DFT results

Formula & Space group & Case & experiment & Functional & Remark & Result \\
\hline
Li6Ni3Fe5CrO15 & P-1 & - & - & HSE06 & the magnetic order is undecided & largest site-resolved magnetic moment 3.98 μB; μ$_{0M}$ 1.39 T; energetic preference for ferromagnetism over the lowest-lying alternative ordering -12 meV per magnetic atom \\
trigonal Pd$_{2}$ScBaSb$_{2}$ & P$\bar{3}$m1 & - & - & vdW-DF-cx & doubtful: it includes the strain energy of another functional's geometry & formation energy -1.00 eV/atom \\
WO$_{3}$(001) with a monoclinic BiVO$_{4}$(010) overlayer & - & - & - & r2SCAN+rVV10 & - & work per unit area to separate the interface into two free surfaces 0.701 J/m^2; shortest nearest-neighbor distance across the interface 2.17 Å \\
zinc-blende CdSe & F$\bar{4}$3m & - & band gap 1.7 eV (zincblende, 300 K) & vdW-DF3-opt2 & - & calculated band gap 0.37 eV \\
KSrAsCl6 & P312 & - & - & r2SCAN+rVV10 & - & electric field gradient V$_{zz}$ at Cl 13.2 ×10²¹ V/m²; electric field gradient asymmetry η at the chlorine nucleus 0.27; modulus of the chlorine nuclear quadrupole coupling e²Qq/h 26.1 MHz; highest pure quadrupole resonance frequency of chlorine 13.2 MHz \\
B3 AlP & - & p-type transport & - & r2SCAN + SOC & - & peak thermoelectric power factor per relaxation time at 300 K 22 ×10¹⁰ W/(m K² s); peak thermoelectric power factor per relaxation time at 600 K 59 ×10¹⁰ W/(m K² s); peak thermoelectric power factor per relaxation time at 900 K 100 ×10¹⁰ W/(m K² s) \\
tetragonal Rh$_{7}$HfAs$_{2}$ & I4/mmm & - & - & r2SCAN & - & Hf 5d orbital occupancy per atom 2.8; occupied Hf 5d band center relative to the Fermi level -2.78 eV; Rh 4d orbital occupancy per atom 8.3; occupied Rh 4d band center relative to the Fermi level -2.56 eV; As 4s orbital occupancy per atom 1.5; occupied As 4s band center relative to the Fermi level -12.70 eV \\
tetragonal Pd$_{3}$Fe & I4/mmm & - & Pd3Fe (Cu3Au type, Pm-3m): saturation moment per atom 1.1 μB (polycrystal, atomically ordered, extrapolated to 0 K, magnetisation) & r2SCAN & - & μ$_{0M}$ 0.84 T; spin polarization ratio at the Fermi level -33 % \\